Computed values

ordered K$_{2.5}$Na$_{0.5}$CeS$_{3}$O$_{12}$ (space group C2/m) was studied in r²SCAN+U, where its cerium site moment equals 0.96 Bohr magnetons. Within r²SCAN+U+rVV10, chromium trifluoride (CrF$_{3}$) (space group R$\bar{3}$) is found to have a chromium site moment of 2.42 Bohr magnetons. Experiment gives CrF3 (R-3c) an ordered moment of 3 μB (for Cr, 4.2 K). AlCm$_{3}$TiS$_{7}$ (space group P6$_{3}$) was studied in DFT (r2SCAN), where its titanium site moment equals -1.19 Bohr magnetons. Tl3InNp2Se6 (space group C2/m) was studied in r²SCAN+rVV10, where its indium site moment equals 0.03 Bohr magnetons and its neptunium site moment equals 3.70 Bohr magnetons.